First-principles data

| formula | symmetry | method | result |
|---|---|---|---|
| CsAgMnBr4 | P2_1/m | r2SCAN+U+rVV10 | net magnetic moment per f.u. 0.00 μ_B |
| LiBe3AlS5 | P1 | DFT-r2SCAN | magnetic moment per formula unit 0.00 μB |
| Sr3RhSi | P4/nmm | DFT-r2SCAN | magnetic moment per formula unit 0.00 μB |
| WNiSi | Cmcm | DFT-r2SCAN | net moment 0.00 μB/formula unit |